DFT results

## brunogeierite (iron(II) orthogermanate), start: HSE06
G₀W₀@HSE06 results
G₀W₀(HSE06) fundamental gap: 2.55 eV
minimum direct quasiparticle gap within a single spin channel (G_0W_0, HSE06 starting point): 2.57 eV
exchange splitting of the conduction band minimum from G0W0 on top of HSE06: 0.00 eV
energy separation between spin-up and spin-down valence band maxima from one-shot GW on HSE06: 0.00 eV
measured: optical gap 2.3 eV (spinel, single crystal, approximate, optical absorption edge)